- copper indium ditelluride in No. 122: HSE06 magnetic moment per formula unit 0.00 μB
- Zn16Si16Sb31O in C2: HSEsol net moment 0.00 μB/formula unit
- MnFeRh2 in No. 225: r2SCAN magnetic moment 9.09 μB/formula unit
- In3SbSe2 in No. 139: r2SCAN+rVV10 net magnetic moment 0.00 μB per formula unit
- Pb3WN4 in I-43m: r2SCAN net moment per formula unit 0.00 μB
- Na2CuAlP2 in No. 72: vdW-DF3-opt2 magnetic moment 0.00 μB per formula unit
- SrThBr6 in No. 148: r2SCAN+rVV10 magnetic moment 0.00 μB/formula unit
- Cr2Nb2C3 in No. 139: PBE (remark: another spin order may be lower) total spin moment 1.48 μB per formula unit